Task: estimate the DFT-r2SCAN result for Sc6C3Se2 [C2/m].
Answer: bulk modulus B 102 GPa

Q: What does r2SCAN+rVV10 give for monoclinic Ni$_{2}$MnTe$_{3}$ [#11]?
A: The bulk modulus B is 31 GPa.